Simulation summary

## CrAl5 (space group P6322)
DFT (r2SCAN) results
cell volume: 178.8 Å³
number of formula units Z: 2

## Cr2AlC MAX phase (space group P63/mmc)
SevenNet-0 (machine-learned potential) results
cell volume (Z = 2): 89.16 Å³

## CuNb2PS2 (space group P63mc)
DFT (r2SCAN) results
cell volume: 194.9 Å³
number of atoms in the cell: 12

## Rh2O3(II)-type indium oxide
DFT-PBE results
cell volume: 255.1 Å³
number of atoms in the cell: 20

## BaSr2Ti3O9 (space group P-3m1)
DFT-PBE results
cell volume (Z = 1): 188.1 Å³

## double perovskite La2MgGeO6
hybrid DFT (HSE06) results
cell volume (hexagonal axes): 350.4 Å³
number of formula units Z: 3

## CuPt-ordered GaAlAs2 (space group R3m)
PET-MAD-S 1.6+D3(BJ) (machine-learned potential) results
cell volume (hexagonal axes, 12 atoms): 270.2 Å³

## Y3Fe5O12 (space group Ia-3d)
LAK results
cell volume (160 atoms): 1944 Å³

## Ba3CaMg2 (space group P4/mmm)
DFT (r2SCAN) results
cell volume: 277.8 Å³
number of atoms in the cell: 6
volume per atom: 46.30 Å³

## Ni3Sn-type Mg3Cd
DFT (r2SCAN) results
cell volume: 170.8 Å³
number of formula units Z: 2

## Ca4MgNi (space group F-43m)
DFT (r2SCAN) results
cell volume: 2952 Å³
number of formula units Z: 16

## half-Heusler ScRhTe
hybrid DFT (HSE06) results
cell volume (Z = 4): 244.7 Å³

## CaTiO3 (calcium titanate) (space group Amm2)
MACE-MPA-0 (machine-learned potential) results
cell volume: 120.3 Å³
number of formula units Z: 2

## Sc5Fe (space group P-1)
r2SCAN+rVV10 results
cell volume (6 atoms): 128.4 Å³
volume per atom: 21.40 Å³

## antiperovskite Sc3InN (space group Pm-3m)
vdW-DF-cx results
cell volume: 87.36 Å³
number of atoms in the cell: 5

## Ga5Al2As3Sb4 (space group R3m)
DFT (r2SCAN) results
cell volume (hexagonal axes, 42 atoms): 1105 Å³
volume per atom: 26.31 Å³

## SiGe7 (space group Cm)
GFN1-xTB (tight binding) results
cell volume: 384.3 Å³
number of atoms in the cell: 16

## LaZn3Al (space group I4mm)
DFT (r2SCAN) results
cell volume: 197.3 Å³
number of formula units Z: 2

## Nb3W3Al2 (space group Pmm2)
DFT (r2SCAN) results
cell volume (Z = 1): 130.2 Å³

## CrCdAlF6 (space group P312)
SevenNet-l3i5 (machine-learned potential) results
remark: doubtful: it relaxed to a cell whose proportions differ from the given one's by over 8%
cell volume (9 atoms): 115.5 Å³

## NaLiCuOF2 (space group P1)
DFT (r2SCAN) results
cell volume (Z = 12): 735.8 Å³
volume per atom: 10.22 Å³

## CuSe3 (space group P4/mmm)
DFT (LDA) results
cell volume (4 atoms): 80.63 Å³

## TiNbSe4 (space group C2/m)
PET-OMAD-S (machine-learned potential) results
cell volume: 576.7 Å³
number of atoms in the cell: 24

## BaNbO(IO3)5 (space group Cc)
r2SCAN+rVV10 results
cell volume: 1400 Å³
number of atoms in the cell: 92
volume per atom: 15.22 Å³